Computed values

NbSe3 (space group P21/m) (at 600 K) was studied in r²SCAN+rVV10 (remark: metallic, and in good metals electrons carry most of the heat; by PBEsol, their part is 2.9 W/(m K) at 300 K; the lattice part leaves out scattering by electrons, so may be too high), where its κL equals 2.1 W/mK, its lattice thermal conductivity without isotope scattering equals 2.1 W/mK, its lattice thermal conductivity at a grain size of 100 nm equals 1.6 W/mK, its phonon thermal diffusivity equals 1.1 mm²/s, its constant-volume volumetric heat capacity ρc_v equals 1.88 MJ/(m³ K) and its anharmonic linewidth/frequency (heat-capacity-weighted, %) equals 2.6.
Within r²SCAN+rVV10, PdAuF6 (space group P-1) (at 300 K) is found to have a κL of 3.1 W/mK, a lattice thermal conductivity without isotope scattering of 3.1 W/mK, a lattice thermal conductivity at a grain size of 100 nm of 2.7 W/mK, a phonon thermal diffusivity of 1.2 mm²/s, a constant-volume volumetric heat capacity ρc_v of 2.64 MJ/(m³ K) and an anharmonic linewidth/frequency (heat-capacity-weighted, %) of 3.7.
Within r²SCAN+rVV10, AgCu2TaSe4 (space group P-42m) (at 300 K) is found to have a κL of 4.1 W/mK, a lattice thermal conductivity without isotope scattering of 4.1 W/mK, a lattice thermal conductivity at a grain size of 100 nm of 2.0 W/mK, a phonon thermal diffusivity of 2.5 mm²/s, a constant-volume volumetric heat capacity ρc_v of 1.63 MJ/(m³ K) and an anharmonic linewidth/frequency (heat-capacity-weighted, %) of 1.9.
Within r²SCAN+rVV10, MgAl2S4 (space group R-3m) (at 300 K) is found to have a κL of 18 W/mK, a lattice thermal conductivity without isotope scattering of 18 W/mK, a lattice thermal conductivity at a grain size of 100 nm of 11 W/mK, a phonon thermal diffusivity of 11 mm²/s, a constant-volume volumetric heat capacity ρc_v of 1.72 MJ/(m³ K) and an anharmonic linewidth/frequency (heat-capacity-weighted, %) of 1.0.
orthorhombic Eu2TiO5 (at 300 K) was studied in DFT-r2SCAN, where its κL equals 6.1 W/mK, its lattice thermal conductivity without isotope scattering equals 6.1 W/mK, its lattice thermal conductivity at a grain size of 100 nm equals 3.6 W/mK, its phonon thermal diffusivity equals 2.6 mm²/s, its constant-volume volumetric heat capacity ρc_v equals 2.34 MJ/(m³ K) and its anharmonic linewidth/frequency (heat-capacity-weighted, %) equals 2.1.
ZrWO4 (space group I41/amd) (at 600 K) was studied in r²SCAN+U, where its κph ∥ a equals 7.3 W/mK, its phonon thermal conductivity along b equals 7.3 W/mK and its phonon thermal conductivity parallel to c equals 7.5 W/mK.
Within DFT-r2SCAN, rhombohedral perovskite LaCuO3 (at 300 K) is found to have a κph ∥ a of 2.9 W/mK, a phonon thermal conductivity along b of 2.9 W/mK and a phonon thermal conductivity parallel to c of 4.0 W/mK.
Within DFT-r2SCAN, AlAsTe (space group Pca21) (at 600 K) is found to have a κph ∥ a of 2.7 W/mK, a phonon thermal conductivity along b of 2.2 W/mK and a phonon thermal conductivity parallel to c of 2.8 W/mK.
Within DFT-r2SCAN, MgScRhO4 (space group Imma) (at 600 K) is found to have a κL of 16 W/mK, a lattice thermal conductivity without isotope scattering of 16 W/mK, a lattice thermal conductivity at a grain size of 100 nm of 8.9 W/mK, a phonon thermal diffusivity of 4.7 mm²/s, a constant-volume volumetric heat capacity ρc_v of 3.35 MJ/(m³ K) and an anharmonic linewidth/frequency (heat-capacity-weighted, %) of 1.9.
Ca2ZrO4 (space group Pbam) (at 300 K) was studied in DFT-r2SCAN, where its κL equals 8.9 W/mK, its lattice thermal conductivity without isotope scattering equals 9.0 W/mK, its lattice thermal conductivity at a grain size of 100 nm equals 6.2 W/mK, its phonon thermal diffusivity equals 3.5 mm²/s, its constant-volume volumetric heat capacity ρc_v equals 2.51 MJ/(m³ K) and its anharmonic linewidth/frequency (heat-capacity-weighted, %) equals 2.0.
Within DFT-r2SCAN, CuBSe2 (space group C2/m) (at 600 K) (remark: metallic, and in good metals electrons carry most of the heat; the lattice part leaves out scattering by electrons, so may be too high) is found to have a κph ∥ a of 1.1 W/mK, a phonon thermal conductivity along b of 0.71 W/mK and a phonon thermal conductivity parallel to c of 1.3 W/mK.
CaYAsSe (space group R3m) (at 300 K) was studied in r²SCAN+rVV10, where its κL equals 9.5 W/mK, its lattice thermal conductivity without isotope scattering equals 9.9 W/mK, its lattice thermal conductivity at a grain size of 100 nm equals 6.6 W/mK, its phonon thermal diffusivity equals 6.1 mm²/s, its constant-volume volumetric heat capacity ρc_v equals 1.56 MJ/(m³ K) and its anharmonic linewidth/frequency (heat-capacity-weighted, %) equals 0.60.
Within r²SCAN+U, ScMoO4 (space group Pbcn) (at 600 K) is found to have a κph ∥ a of 3.3 W/mK, a phonon thermal conductivity along b of 3.8 W/mK and a phonon thermal conductivity parallel to c of 3.6 W/mK.
Within r²SCAN+rVV10, MnRhSe2 (space group Pmm2) (at 300 K) (remark: metallic, and in good metals electrons carry most of the heat; the lattice part leaves out scattering by electrons, so may be too high) is found to have a κL of 2.4 W/mK, a lattice thermal conductivity without isotope scattering of 2.4 W/mK, a lattice thermal conductivity at a grain size of 100 nm of 1.8 W/mK, a phonon thermal diffusivity of 1.2 mm²/s, a constant-volume volumetric heat capacity ρc_v of 1.91 MJ/(m³ K) and an anharmonic linewidth/frequency (heat-capacity-weighted, %) of 3.3.
Within DFT-r2SCAN, Ta2Ir2InSb (space group I-42d) (at 300 K) is found to have a κph ∥ a of 17 W/mK, a phonon thermal conductivity along b of 17 W/mK and a phonon thermal conductivity parallel to c of 15 W/mK.
Within DFT-r2SCAN, La2ScSbO7 (space group Imma) (at 300 K) is found to have a κL of 3.7 W/mK, a lattice thermal conductivity without isotope scattering of 3.7 W/mK, a lattice thermal conductivity at a grain size of 100 nm of 2.6 W/mK, a phonon thermal diffusivity of 1.5 mm²/s, a constant-volume volumetric heat capacity ρc_v of 2.37 MJ/(m³ K) and an anharmonic linewidth/frequency (heat-capacity-weighted, %) of 2.8.